DFT results

- Cd3BeS4 (space group No. 121), In on the Cd site, 4d site at (0, 0.5, 0.25): DD-RSH-CAM (remark: further charges may be stable) (+1/0) donor level above the valence band 3.21 eV, (+1/0) donor level below the conduction band 0.04 eV
- MoZnSn4 (space group No. 140): DFT-r2SCAN formation energy from the elements 0.08 eV atom⁻¹
- BaPd(SO4)2 (space group C2/m), O vacancy, site 8j at 0.0 0.26 0.31: r2SCAN with HSE06 band edges (remark: further charges may be stable) (0/-1) acceptor level above the valence band 2.89 eV, (0/-1) acceptor level below the conduction band 0.44 eV
- Ag16Mg7HgGe8O32 (space group I-4), (101) surface: DFT-r2SCAN surface energy γ 0.77 J/m2
- ZrCo2Ge2 (space group No. 139): r2SCAN with spin–orbit coupling magnetic anisotropy constant K 0.031 MJ/m³, magnetocrystalline anisotropy energy 0.0070 meV per magnetic atom
- K2PbF4 (space group No. 55): DFT-r2SCAN mean K Bader volume 19.3 Å3, mean Pb Bader volume 22.4 Å3, mean F Bader volume 17.3 Å3
- Ca3AsBr3 (space group No. 221): r2SCAN+rVV10 and r2SCAN average energy of the polar longitudinal-optic modes 28 meV
- LiScGaZr2N5 (space group No. 156): DFT-r2SCAN formation energy from the elements -1.51 eV atom⁻¹
- Y3InO6 (space group No. 148), (14-50) surface plane, terminated by O over YO: DFT-r2SCAN surface relaxation Δz of the outer O atoms (relative to the slab center, outward positive) -0.14 Å
- BaCN2 (space group R-3c): DFT-r2SCAN formation energy from the elements -0.89 eV atom⁻¹; vs measured: BaCN2 (phase not stated): formation enthalpy = -63.6 kcal/mol (298 K)
- Zr3Rh (space group Cmcm): DFT-r2SCAN a-axis plasma energy 3.6 eV, ω_p (E ∥ b) 2.7 eV, plasma frequency ω_p along c 2.9 eV
- Fd-3m Si(110)/Pbca HfO2(010) interface: r2SCAN+rVV10 work of separation (WoS) 2.03 J/m2, shortest interatomic distance across the interface 1.70 Å, interfacial dipole 1.16 eV
- NbMoSiC3 (space group No. 156): PET-OMat-S (machine-learned potential) G_VRH 60.88 GPa, Young's modulus (Voigt–Reuss–Hill average) 165.4 GPa, C11 295.7 GPa, C12 149.0 GPa, C13 151.9 GPa, C33 259.1 GPa
- BaPt2As (space group No. 122): r2SCAN+rVV10 (remark: metallic, and in good metals electrons carry most of the heat) bulk-to-shear modulus ratio 4.49, longitudinal sound velocity v_L 3.37 km/s, shear wave velocity 1.40 km/s, Debye sound velocity v_D 1.58 km/s, T_Debye 156 K, theoretical minimum κ_L 0.38 W m⁻¹ K⁻¹
- GeC (space group P63/mmc), -1.2% uniaxial strain along [0001]: DFT (LDA) volume per atom 15.3 Å3/atom
- La4Pd2Sn5 (space group C2/m): DFT-r2SCAN La 5d projected DOS at the Fermi level (states/eV per La atom) 0.64, La 4f projected DOS at the Fermi level (states/eV per La atom) 0.078, Pd 4d projected DOS at the Fermi level (states/eV per Pd atom) 0.23, Sn 5s projected DOS at the Fermi level (states/eV per Sn atom) 0.032, Sn 5p projected DOS at the Fermi level (states/eV per Sn atom) 0.34